First-principles data

crystal; symmetry; system; functional; remark; result
Sr3Zn4Ga2; No. 12; -; r²SCAN; metallic, and in good metals electrons carry most of the heat; "K/G 1.85; compressional wave velocity 3.81 km s⁻¹; shear-wave speed cs 2.13 km s⁻¹; vm 2.37 km s⁻¹; Debye temperature θD 244 K; κL,min 0.54 W/m·K"
RbScSiSe4; No. 11; -; r²SCAN+rVV10; -; "hole effective mass along the b axis 0.37 m_e; effective hole mass along a direction tilted 6° from the normal to the b–c plane 8.6 m_e; hole effective mass mh* at 6° from [001] 13 m_e"
TcPt3; I4/mmm; -; r²SCAN; -; density of states at the Fermi level with spin-orbit coupling 0.66 per eV per atom
C10H6CdN10O6; No. 15; -; r²SCAN+rVV10; -; "elastic tensor component C44 7.5 GPa; elastic tensor component C55 9.9 GPa; elastic tensor component C66 13.3 GPa; elastic tensor component C15 3.6 GPa; elastic tensor component C25 0.5 GPa; elastic tensor component C35 3.5 GPa"
HAsO2; No. 33; -; r²SCAN+rVV10; -; "Vzz(H) 3.02 ×10²¹ V/m²; hydrogen electric field gradient (EFG) asymmetry parameter 0.12; magnitude of the H quadrupole coupling constant 0.209 MHz; highest pure quadrupole resonance frequency of hydrogen 0.163 MHz; Vzz(As) -28.8 ×10²¹ V/m²; arsenic electric field gradient (EFG) asymmetry parameter 0.23"
Li2Ti3Pt2AuIn3; No. 119; start: r²SCAN; GW (G0W0 from r²SCAN); -; computed bandgap energy 0.84 eV
FeTa4Te4; Pbam; -; r²SCAN+rVV10; -; formation enthalpy -0.38 eV per atom
TiNi6Cu; No. 123; -; r²SCAN; -; "transport spin polarization (negative if minority spins dominate) -4 %; min. plasma freq. over all directions 3.77 eV; free-carrier plasma frequency along the direction where it is highest 4.14 eV; ρλ figure of merit 10.8 10⁻¹⁶ Ω m²; best-axis resistivity scaling figure of merit ρ0 × λ 9.2 10⁻¹⁶ Ω m²; worst-axis ρλ product 11.8 10⁻¹⁶ Ω m²"
Tl2CaP4O12; No. 82; -; r²SCAN; -; "energy above hull (E_hull) 0.0 meV atom⁻¹; E_coh per atom 5.17 eV per atom; theoretical density 4.51 g/cm^3; heat of formation with spin-orbit effects included -2.317 eV per atom"
Li3WN3; No. 160; -; r²SCAN; -; computed bandgap energy 0.60 eV
Na4MgTeO6; C2; Mg vacancy; r²SCAN with HSE06 band edges; -; "number of unpaired electrons in the -1 charge state 1; number of unpaired electrons in the -2 charge state 0.00"
CdTiAlGa; Pmm2; 2 + 2 superlattice; r²SCAN; -; formation enthalpy -0.25 eV per atom
Ba2Ge; No. 62; C_{Ge} defect, defect formation energy minimized over growth conditions; r²SCAN with HSE06 band edges; further charges may be stable; formation energy ΔEf with the Fermi level at the center of the bandgap 2.01 eV
SrRuAl4; Pmma; -; r²SCAN; -; ρλ figure of merit along the worst transport axis 52.1 ×10⁻¹⁶ Ω m²
Sr2SmCu2GaO7; No. 46; -; r²SCAN; -; "electron DOS mass mde 2.0 m_e; Nc at 300 K 7.2e+19 per cm³; CB1–CB2 separation within the CBM spin channel 0.00 eV; hole mass 0.60 m_e; m*_DOS,h 2.2 m_e; valence band effective density of states Nv at 300 K 8.4e+19 per cm³"
Rh2FeSn; No. 139; -; revPBE; -; formation enthalpy -0.29 eV per atom